| Crystal | Space group | Functional | Result |
|---|---|---|---|
| rhombohedral ScPd3Ga3 | R-3, rhombohedral | r2SCAN | D(E_F) 0.28 per eV per atom |
| monoclinic Ca2NiGe2 | C2/m, monoclinic | r2SCAN | ω_p 3.17 eV; r.m.s. Fermi speed 4.29 ×10⁵ m/s; λ × ρ_0 22.8 ×10⁻¹⁶ Ω m²; minimum unscreened plasma frequency 2.20 eV; largest principal plasma frequency 4.25 eV; product of resistivity and electron mean free path along the most favourable axis 13.5 ×10⁻¹⁶ Ω m² |
| orthorhombic MnFe14Ge | Cmmm, orthorhombic | r2SCAN | worst-axis ρ_0λ 15.6 ×10⁻¹⁶ Ω m²; degree of transport spin polarisation 47 % |
| rhombohedral ZnGa4P4S | R3m, rhombohedral | PBEsol | theoretical E_gap 1.4 eV |